Computed values

According to PBEsol, BaSrCrTaO6 (F-43m) (at 4 GPa) (remark: not the ground state) has a net magnetic moment of 0.30 μB/atom.
At the PBEsol level, orthorhombic Cu1 La3 Sn2 (Pnma) shows a net magnetic moment of 0.00 μB/atom.
At the r2SCAN+U level, monoclinic Ca1 O8 V4 (Cm) shows a net magnetic moment of 0.00 μB/atom.
At the HSEsol level, orthorhombic Ag1 Ba3 Cd1 F3 S3 (C222) shows a net magnetic moment of 0.00 μB/atom.
At the r2SCAN level, W3O5 (P21) shows a net magnetic moment of 0.00 μB/atom.
At the r2SCAN+U+rVV10 level, rhombohedral Br8 In3 Mn1 Na3 (R-3m) shows a net magnetic moment of 0.00 μB/atom.
According to r2SCAN, monoclinic O5 Rb4 Ru1 (C2) has a net magnetic moment of 0.00 μB/atom.
According to BLYP, MnCr2PbSe6 (R3) has a net magnetic moment of 0.90 μB/atom.
At the r2SCAN+U level, monoclinic Fe1 O6 Sr2 Ta1 (P2$_{1}$/c) shows a net magnetic moment of 0.00 μB/atom.
At the HSE06 level, monoclinic CmS$_{2}$ (P2$_{1}$/m) (under uniaxial strain of +1.6% in the [001] direction) shows a net magnetic moment of 0.00 μB/atom.
At the r2SCAN level, trigonal Cu1 S1 Se1 Y1 (P3m1) shows a net magnetic moment of 0.00 μB/atom.
According to r2SCAN+U, orthorhombic Ca10 Cr9 Ni1 O40 (F222) has a net magnetic moment of 0.00 μB/atom.
According to r2SCAN, triclinic Cu1 F6 Pb1 (P-1) has a net magnetic moment of 0.12 μB/atom.
According to r2SCAN, monoclinic Hf2 N1 Ni5 (Pm) (remark: the magnetic order is undecided) has a net magnetic moment of 0.13 μB/atom.
At the r2SCAN level, cubic La7 Zr1 (Fm-3m) shows a net magnetic moment of 0.00 μB/atom.
At the r2SCAN+rVV10 level, rhombohedral Ce3 Mg1 Rb3 Se8 (R-3m) shows a net magnetic moment of 0.07 μB/atom.